DFT results

crystal & symmetry & theory & remark & B/G & longitudinal speed of sound [km/s] & shear wave velocity [km/s] & average speed of sound [km/s] & θD [K] & minimum lattice contribution to the thermal conductivity [W/(m·K)] \\
\hline
Sr2AuO3 & Immm & r²SCAN & metallic, and in good metals electrons carry most of the heat & 2.16 & 4.64 & 2.49 & 2.78 & 328 & 0.84 \\
YbNiSn & Pnma & r²SCAN & metallic, and in good metals electrons carry most of the heat & 2.43 & 3.65 & 1.88 & 2.10 & 231 & 0.56 \\
MgPtO3 & R3c & r²SCAN & - & 2.11 & 6.23 & 3.36 & 3.75 & 509 & 1.5 \\
BaMn(SO4)2 & R-3 & r2SCAN+U & - & 1.81 & 4.97 & 2.80 & 3.12 & 393 & 1.1 \\
Sc2Ni6P5 & I4/mmm & r²SCAN & metallic, and in good metals electrons carry most of the heat & 2.27 & 6.80 & 3.58 & 4.01 & 512 & 1.4 \\
Mg2GaCrN4 & Pmn2_1 & r²SCAN & - & 2.23 & 7.89 & 4.18 & 4.67 & 611 & 1.7 \\
β-AgCuPO4 & - & r²SCAN & - & 2.79 & 4.62 & 2.28 & 2.56 & 332 & 0.97 \\
Ni5Zn3 & Cmmm & r²SCAN & metallic, and in good metals electrons carry most of the heat & 2.64 & 5.49 & 2.75 & 3.09 & 410 & 1.2 \\
AgAu7Al2 & I4/mmm & r²SCAN & metallic, and in good metals electrons carry most of the heat & 6.01 & 3.28 & 1.21 & 1.38 & 156 & 0.46 \\
TaMnP & Pnma & r²SCAN & metallic, and in good metals electrons carry most of the heat & 1.60 & 5.74 & 3.35 & 3.72 & 468 & 1.2 \\
Cu3O2(BO3) & P2_1/c & r²SCAN & - & 1.81 & 5.28 & 2.98 & 3.31 & 458 & 1.3 \\
TlCuTc2O8 & C2/m & r²SCAN & - & 1.76 & 2.82 & 1.61 & 1.79 & 210 & 0.52 \\
BaAgAu2Ga & I-4m2 & r²SCAN & metallic, and in good metals electrons carry most of the heat & 5.31 & 2.90 & 1.12 & 1.28 & 132 & 0.35 \\
Pd2Pt5Al & I4/mmm & r²SCAN & metallic, and in good metals electrons carry most of the heat & 3.22 & 4.42 & 2.07 & 2.33 & 282 & 0.79 \\
FeRhGe & P4/nmm & r²SCAN & metallic, and in good metals electrons carry most of the heat & 2.97 & 5.38 & 2.59 & 2.91 & 363 & 1.0 \\
C14H8N6Ni2 & C2/c & r2SCAN+rVV10 & - & 2.25 & 4.45 & 2.35 & 2.63 & 358 & 1.1 \\
Ca2MnAlO5 & Ima2 & r2SCAN+U & - & 2.11 & 7.77 & 4.19 & 4.68 & 609 & 1.7 \\
MgSnAsP & I2_12_12_1 & r2SCAN+rVV10 & - & 2.22 & 4.89 & 2.59 & 2.90 & 291 & 0.64 \\
TaIrZn & Cmcm & r²SCAN & metallic, and in good metals electrons carry most of the heat & 2.80 & 4.64 & 2.28 & 2.57 & 305 & 0.82 \\
Ta4CoCu & P4/mcc & r²SCAN & metallic, and in good metals electrons carry most of the heat & 2.67 & 4.68 & 2.34 & 2.62 & 312 & 0.83 \\
Y3Ag3TiS8 & R-3m & r²SCAN & - & 4.19 & 4.30 & 1.83 & 2.07 & 219 & 0.56 \\
CaVP4O12 & C2/c & r2SCAN+U & - & 1.75 & 5.71 & 3.25 & 3.61 & 456 & 1.2 \\
Sc2TaRu5B2 & P4/mbm & r²SCAN & metallic, and in good metals electrons carry most of the heat & 2.08 & 6.33 & 3.43 & 3.83 & 477 & 1.3 \\
Ba6Sn7S20 & C2/c & r2SCAN+rVV10 & - & 2.00 & 3.76 & 2.06 & 2.30 & 227 & 0.48 \\